DFT results

Calculations on n-type carriers in erniggliite (Tl2SnAs2S6) with HSE06 with spin–orbit coupling yield a Seebeck coefficient (1e+18 cm⁻³ doping, 900 K) of -522 μV/K, a Seebeck coefficient (1e+19 cm⁻³ doping, 900 K) of -326 μV/K, a Seebeck coefficient (1e+20 cm⁻³ doping, 900 K) of -157 μV/K and a Seebeck coefficient (1e+21 cm⁻³ doping, 900 K) of -56 μV/K.
With r²SCAN, we obtain for Ti8AlC4 [I4/m] a Ti–C nearest-neighbor distance of 2.09 Å and a Ti–Al nearest-neighbor distance of 2.98 Å.
Calculations on SnTaS2 [P6_3/mmc] with r²SCAN yield a reflectance (λ = 450 nm) of 36 %, a reflectance (λ = 550 nm) of 41 %, a reflectance (λ = 633 nm) of 49 % and a reflectance (λ = 650 nm) of 52 %.
Calculations on n-type carriers in In7AlP8 [F-43m] with PBEsol on HSE06 bands yield a μ_drift (300 K) of 3100 cm²/Vs, a weighted mobility μ_w at 300 K of 110 cm²/Vs, a diffusion coefficient D at 300 K of 80 cm²/s, a transport lifetime τ_tr at 300 K of 210 fs, an acoustic phonon contribution to resistivity (to the nearest 5%) of 0.00 and a m*_cond(300 K) of 0.12 m_e.
Calculations on SrIr4In8 [I4/mmm] with r²SCAN yield an electric field gradient V_zz at Sr of 3.50 ×10²¹ V/m², a Sr-site field-gradient asymmetry parameter of 0.00, a magnitude of the Sr quadrupole coupling constant of 25.8 MHz and a highest NQR transition frequency for Sr of 4.31 MHz.
With r2SCAN with spin–orbit coupling, we obtain for valence-band holes in Bi2Ge3O9 [P6_3/m] a Seebeck coefficient (1e+18 cm⁻³ doping, 600 K) of 652 μV/K, a Seebeck coefficient (1e+19 cm⁻³ doping, 600 K) of 454 μV/K, a Seebeck coefficient (1e+20 cm⁻³ doping, 600 K) of 260 μV/K and a Seebeck coefficient (1e+21 cm⁻³ doping, 600 K) of 96 μV/K.
Calculations on CuC4N6 [P42/mnm] (on the lattice of MnC4N6) with DFT-LDA (remark: doubtful) yield a hole effective mass (harmonic mean over directions) of 2.577 m_e.
Calculations on Ba2In15Bi2 [R-3m] with r²SCAN yield a calculated electronic band gap E_g with SOC included of 0.00 eV.
With r2SCAN+rVV10, we obtain for the KSnAs(10-10)/cubic GeTe(100) interface a W_sep of 0.481 J m⁻², a minimum interfacial distance of 2.97 Å and an interface dipole potential of -0.718 eV.
Calculations on InGaN2 [P3m1] (-3% [0001] uniaxial strain, lateral dimensions fixed) with r²SCAN yield an E_strained − E_unstrained of 12.80 meV per atom and a stress along the uniaxial loading direction (positive for tension) of -9.800 GPa.
With r2SCAN+rVV10 with HSE06 band edges, we obtain for the point defect V_Hf in Hf2TiS6 [C2/m] (growth conditions giving the lowest defect formation energy) a defect formation energy at the valence band maximum (q = 0) of 2.52 eV.
Calculations on MgHg4SSe4 [R3m] with PET-OMat-S (machine-learned potential) yield a formation energy of -0.38 eV/atom.
Calculations on CrFe12Ge3 [Pm-3m] with r²SCAN yield a real relative permittivity (n² − k²) at 633 nm of -11 and an optical dielectric constant (imaginary part, 633 nm) of 33.
Calculations on Nb2CSe2 [P-3m1] with r2SCAN+D3(BJ) yield a calculated band gap of 0.00 eV.
Calculations on C2H6Cl5TaTe [Cmc2_1] (+3.6% [010]/[001] shear strain) with r2SCAN+D3(BJ) yield an E_strained − E_unstrained of 0.415 meV per atom and a σ_shear of 0.212 GPa.
With a dielectric-dependent hybrid with spin–orbit coupling, we obtain for the LaAlO3/BiGaO3 heterojunction (substrate: BiGaO3(001)) (remark: this method failed a lab check: barrier for electrons) a band offset CBM(BiGaO3) − CBM(LaAlO3) of -1.195 eV.
With rev-vdW-DF2, we obtain for ScRhTe [F-43m] a wavenumber of the lowest-lying optical phonon at the Brillouin zone centre (negative if imaginary) of 171.2 1/cm.
Calculations on BaMgB2O5 [C2] (biaxially strained by +1% in the (100) plane, cell otherwise fixed) with HSE06+BSE yield an E_b (lowest direct exciton) of 0.918 eV, an E_opt (first bright exciton) of 5.418 eV and a refractive index at 589 nm including excitonic effects of 1.740.
With r²SCAN, we obtain for Sc3CoRu2 [Cmmm] a shear elastic modulus of 60.4 GPa, a Young's modulus (Y) of 157 GPa, a Poisson ratio (ν) of 0.30, a crystallographic density D_x of 6.81 g cm⁻³, an inverse volume compressibility of 130 GPa and an elastic anisotropy index Aᵁ of 0.35.
Calculations on NbIrSi [Pnma] with HSE06 with spin–orbit coupling yield a thermoelectric power of the undoped crystal at 300 K of -1 μV/K, a thermoelectric power of the undoped crystal at 600 K of -4 μV/K and a thermoelectric power of the undoped crystal at 900 K of -3 μV/K.
With r²SCAN, we obtain for Zr2V4Co3C3 [C2/c] an electric field gradient V_zz at Zr of 4.44 ×10²¹ V/m², a Zr-site field-gradient asymmetry parameter of 0.40, a magnitude of the Zr quadrupole coupling constant of 18.9 MHz and a highest NQR transition frequency for Zr of 5.51 MHz.
With r2SCAN with HSE06 band edges, we obtain for the point defect Si_Ga in Zn2GaPN4 [I-4] (at the chemical potentials of the host's decomposition phases) an energy of defect formation with the Fermi level at the gap centre of 0.25 eV.
Calculations on the Al_Si–K_i center in alpha-quartz SiO2 with HSE yield a trap level E_t − E_v (+1/0) of 0.56 eV and a trap depth E_c − E_t (+1/0) of 7.22 eV.
Calculations on Rh2Pd4Pt5 [C2/m] with r²SCAN yield a closest Rh–Rh contact distance of 2.71 Å, a closest Pt–Pt contact distance of 2.73 Å and a closest Pd–Pd contact distance of 2.74 Å.
With r²SCAN, we obtain for K3ScTa2O8 [P-3m1] a mean atomic volume of 16.4 Å3/atom.
Calculations on PbZn3Te4 [P-43m] with HSE yield a calculated band gap of 0.56 eV.
Calculations on the YP(100)/KAgO(110) interface with r2SCAN+rVV10 (remark: this method failed a lab check: work of separation) yield a W_sep of 0.708 J m⁻².
With HSE06 with spin–orbit coupling, we obtain for n-type carriers in tetragonal chalcocite (Cu2S) a (PF/τ)_max (300 K, abs(S) ≥ 100 μV/K) of 2.5 ×10¹⁰ W/(m K² s) and a (PF/τ)_max (600 K, abs(S) ≥ 100 μV/K) of 13 ×10¹⁰ W/(m K² s).
With r2SCAN+rVV10, we obtain for Hg3Te2Se [Imm2] a stiffness matrix element C44 of 19.6 GPa, a stiffness matrix element C55 of 19.1 GPa and a stiffness matrix element C66 of 7.1 GPa.
With r2SCAN+rVV10, we obtain for a (101) slab of Rb5GeP3 [Pnma] (RbP-terminated, with 2 Rb beneath, from the bulk band edges) a valence band maximum below the vacuum level of 2.64 eV.
Calculations on n-type carriers in MgMo2O7 [P2_1] with HSE06 with spin–orbit coupling (remark: The electrons are so heavy that they may hop rather than move in bands, which the calculation assumes) yield a Seebeck coefficient (1e+18 cm⁻³ doping, 600 K) of -778 μV/K, a Seebeck coefficient (1e+19 cm⁻³ doping, 600 K) of -579 μV/K, a Seebeck coefficient (1e+20 cm⁻³ doping, 600 K) of -381 μV/K and a Seebeck coefficient (1e+21 cm⁻³ doping, 600 K) of -185 μV/K.
With r2SCAN+rVV10, we obtain for the rhombohedral BaTiO3(11-20)/Sb2AsS2(20-1) interface a W_sep of 0.51 J m⁻², a minimum interfacial distance of 2.30 Å and an interface dipole potential of -0.54 eV.